Simulation summary

Task: estimate the r²SCAN result for ScP$_{2}$S$_{4}$I in No. 123.
Answer: unit-cell volume (8 atoms) 196.2 Å³ and volume per atom 24.53 Å³

Q: What does HSE06 give for β-hafnium molybdate in No. 15?
A: The conventional cell volume is 572.0 Å³ and the number of atoms in the cell is 44.

Task: estimate the PET-OMat-S (machine-learned potential) result for In$_{4}$GaAlN$_{6}$ in No. 156.
Answer: volume of the unit cell 173.0 Å³, number of atoms in the cell 12 and volume per atom 14.42 Å³

Q: What does r²SCAN give for TaW$_{3}$C$_{4}$ in No. 187?
A: The cell volume is 85.28 Å³ and the number of formula units Z is 1.

Q: What does r2SCAN+D3(BJ)-ATM+SOC give for Sc$_{2}$ZnAl$_{3}$ in No. 194?
A: The unit cell volume is 208.3 Å³, the number of atoms in the cell is 12 and the volume per atom is 17.36 Å³.

Q: What does rev-vdW-DF2 give for anhydrous lithium hydroxide (LiOH) in No. 129?
A: The unit-cell volume is 54.06 Å³ and the number of atoms in the cell is 6.

Task: estimate the r2SCAN+rVV10 result for YAsSe in No. 129.
Answer: unit cell volume (6 atoms) 132.1 Å³ and volume per atom 22.01 Å³

Q: What does PBE give for rutile-type zirconium(IV) oxide?
A: The unit cell volume (6 atoms) is 78.60 Å³ and the volume per atom is 13.10 Å³.

Task: estimate the r²SCAN result for PtSn$_{2}$ in No. 14.
Answer: unit cell volume (12 atoms) 279.4 Å³

Task: estimate the r²SCAN result for Sc8Fe3RuPd4 in I4/mmm.
Answer: volume of the unit cell 529.0 Å³, number of formula units Z 2 and volume per atom 16.53 Å³

Q: What does r²SCAN give for filled skutterudite SrRu$_{4}$Sb$_{12}$?
A: The cell volume V is 820.4 Å³, the number of formula units Z is 2 and the volume per atom is 24.13 Å³.

Q: What does r²SCAN give for Ba3Si6O9N4 in P3?
A: The conventional cell volume (Z = 1) is 309.8 Å³ and the volume per atom is 14.08 Å³.